First-principles data

Task: estimate the DFT-LDA result for Ba3MgO (space group Pm-3m).
Answer: density of states within about 0.2 eV of the Fermi level 1.038 states/eV per atom, shear modulus (Hill average) 13.56 GPa, Young's modulus (Hill average) 36.24 GPa, elastic constant C11 47.46 GPa, elastic constant C12 31.50 GPa and elastic constant C44 19.35 GPa

Q: What does r²SCAN give for TiTa$_4$ (space group #166) (-2.4% (0001) biaxial strain) (remark: without LO-TO splitting)?
A: The highest zone-center phonon is 194 cm⁻¹.

Q: What does GGA-PBEsol give for GaAl$_4$P$_4$As (space group #160) (shear strain of +1.2% between the [0001] and [11$\bar{2}$0] directions)?
A: The onset of strong absorption (10 per μm) is 2.937 eV, the reflectance at 589 nm is 31.41 %, the refractive index at 589 nm is 3.549, the extinction coefficient at 589 nm is 0.045, the refractive index at 193 nm is 1.212 and the extinction coefficient at 193 nm is 2.779.

Task: estimate the r²SCAN result for TaVW (space group #129).
Answer: bulk modulus 231 GPa